According to r2SCAN+rVV10, the (011) surface of BaYAgSe2S (space group Cmcm) (ending in Ag over Se) has an Ag surface-atom displacement along the outward normal, referenced to the slab center of -0.18 Å.

According to r²SCAN, YMgZnGa (space group F-43m) has an Y 4d partial density of states at the Fermi level per eV per Y atom of 0.40, a Zn 3d partial density of states at the Fermi level per eV per Zn atom of 0.004, a Ga 4s partial density of states at the Fermi level per eV per Ga atom of 0.051 and a Ga 4p partial density of states at the Fermi level per eV per Ga atom of 0.16.

At the r2SCAN+rVV10 level, NdGaSb2 (space group I-42d) shows a crystallographic density D_x of 7.19 g/cc, an energy above the lowest-energy combination of other phases of 44 meV atom⁻¹ and a total density of states (TDOS) at E_F of 0.22 per eV per atom. In experiments on NdGaSb2 (tetragonal, I41/amd), the density is 7.209 g/cm³ (single crystal, calculated from X-ray cell).

According to optB86b-vdW, orthorhombic LaPdCd2 (space group Cmcm, #63) has a calculated band gap E_g of 0.00 eV.

According to r2SCAN+U, hexagonal K2Mn3V2O8(CO3) (space group P63/m, #176) (at 300 K) has a phonon thermal conductivity (κ_ph) of 2.3 W/m·K, a lattice thermal conductivity κ_pure of isotopically pure material of 2.3 W/m·K, a lattice thermal conductivity κ_L for 100 nm grains of 2.0 W/m·K, a phonon thermal diffusivity D_ph of 1.0 mm²/s, a C_V per unit volume of 2.25 MJ/(m³ K) and a heat-capacity-weighted anharmonic linewidth (% of frequency) of 3.0.

At the r²SCAN level, tetragonal La3Ru2Cu (space group P4/mmm, #123) shows an imaginary dielectric function ε_2 (interband only) at 0.5 eV of 54, an imaginary dielectric function ε_2 (interband only) at 0.75 eV of 42, an imaginary dielectric function ε_2 (interband only) at 1 eV of 41, an imaginary dielectric function ε_2 (interband only) at 1.25 eV of 35, an imaginary dielectric function ε_2 (interband only) at 1.5 eV of 29 and an imaginary dielectric function ε_2 (interband only) at 2 eV of 23.

At the r2SCAN+rVV10 with HSE06 band edges level, WB(001) on top of 6H SiC(10-10) (remark: this method failed a lab check: a barrier's change between two metals on one substrate) shows an electron injection barrier of 1.47 eV and a hole injection barrier of 1.45 eV.

According to r2SCAN with HSE06 band edges, a C substitutional on P (C_P) in monoclinic Be2Si2AsP3 (space group C2, #5) (site 2b at 0 0.23 0.5) has a charge-state transition level (0/-1) referenced to the VBM of 0.06 eV and a charge-state transition level (0/-1) under the CBM of 1.62 eV.

According to AM05, tetragonal Hg4Ag3 (space group I4/mmm, #139) has a calculated band gap E_g of 0.00 eV.

At the r2SCAN+U level, YCrF5 (space group P21/c) shows a magnetic Curie temperature of 0.64 K, a molecular-field ordering temperature of 9.6 K, a Weiss temperature θ_W of 9.6 K and a spin wave (SW) bandwidth W_SW of 2.5 meV.

At the r²SCAN level, monoclinic PdAuZn4 (space group C2/m, #12) shows a palladium 4d occupation number per atom of 9.6, a DOS-weighted average of E − E_F over occupied Pd 4d states of -3.35 eV, a gold 5d occupation number per atom of 9.8, a DOS-weighted average of E − E_F over occupied Au 5d states of -5.25 eV, a zinc 3d occupation number per atom of 10 and a DOS-weighted average of E − E_F over occupied Zn 3d states of -7.77 eV.

At the r²SCAN level, the (110) surface plane of cubic ErTaRu2 (space group Fm-3m, #225) shows a work function of 3.92 eV.

At the r²SCAN level, tetragonal Ca2AlGe2 (space group P4/mbm, #127) shows a V_zz(Ca) of 1.03 ×10²¹ V/m², a quadrupole asymmetry parameter for calcium of 0.15, a Ca quadrupolar coupling constant C_Q (absolute value) of 1.02 MHz, a highest ν_NQR(Ca) of 0.218 MHz, a V_zz(Al) of -0.67 ×10²¹ V/m² and a quadrupole asymmetry parameter for aluminum of 0.00.

According to r²SCAN, the (10-11) surface plane of rhombohedral MgPdO3 (space group R3c, #161) (O-terminated, with Mg, O and Pd beneath, from the bulk band edges) has a surface ionization potential of 6.26 eV.

At the PET-OMAD-S (machine-learned potential) level, GaAl3SbAs3 (space group R3m) (-3.6% uniaxial strain along [1-100]) shows a strain energy of 8.540 meV atom⁻¹ and a σ (uniaxial, tension positive) of -3.085 GPa.

According to HSE12s, Sc3CoGa3Ge2 (space group P-62m) (-1.5% uniaxial strain along [1-100]) has an average volume per atom of 16.5 Å3/atom.

At the r²SCAN level, tetragonal Tm2Pd2Pb (space group P4/mbm, #127) shows a thulium 5d occupation number per atom of 2.0, a DOS-weighted average of E − E_F over occupied Tm 5d states of -2.65 eV, a palladium 4d occupation number per atom of 9.3, a DOS-weighted average of E − E_F over occupied Pd 4d states of -3.51 eV, a lead 6s occupation number per atom of 1.5 and a DOS-weighted average of E − E_F over occupied Pb 6s states of -8.98 eV.

According to r²SCAN, monoclinic NaCuRe2O8 (space group C2/m, #12) has a ΔE_hull of 78 meV atom⁻¹, a crystal binding energy relative to isolated atoms of 5.20 eV per atom, a crystallographic density D_x of 5.35 g/cc and a formation energy with SOC of -1.620 eV per atom.

According to r²SCAN, Nb3Ta on amorphous HfO2 (remark: a learned potential made the glass) has a work function Φ of the detached electrode of 3.828 eV and an unrelaxed work of adhesion of 3.345 J/m².

According to r2SCAN+rVV10, monoclinic Sc2Te3 (space group P21/m, #11) has a phonon free energy at 50 K of 24 meV atom⁻¹, a phonon free energy at 100 K of 19 meV atom⁻¹, a phonon free energy at 200 K of -5 meV atom⁻¹, a phonon free energy at 298 K of -40 meV atom⁻¹, a phonon free energy at 600 K of -192 meV atom⁻¹ and a phonon free energy at 1000 K of -453 meV atom⁻¹.

According to HSE06, Ta2PdSe2S4 (space group C2/m) has a calculated direct gap E_g^dir of 0.64 eV, a calculated E_gap with SO coupling of 0.41 eV and a calculated direct band gap with SOC of 0.65 eV.

According to r²SCAN, tetragonal Mg2Hf (space group I4/mmm, #139) has a product of resistivity and electron mean free path along the least favourable axis of 54.8 ×10⁻¹⁶ Ω m².

At the r2SCAN+rVV10 level, monoclinic La6GeP2Se3 (space group C2/m, #12) shows a lanthanum 5d occupation number per atom of 2.0, a lanthanum 4f occupation number per atom of 0.2, a DOS-weighted average of E − E_F over occupied La 4f states of -2.22 eV, a germanium 4s occupation number per atom of 1.3, a DOS-weighted average of E − E_F over occupied Ge 4s states of -7.58 eV and a germanium 4p occupation number per atom of 3.0.

According to r²SCAN, tetragonal Zr8Si (space group I4/mmm, #139) has a ratio of absorption cross-section to particle volume for a small sphere suspended in water at wavelengths of 400 to 700 nm of 14 μm²/μm³ and a ratio of absorption cross-section to particle volume for a small sphere suspended in water at wavelengths of 700 to 1350 nm of 4.1 μm²/μm³.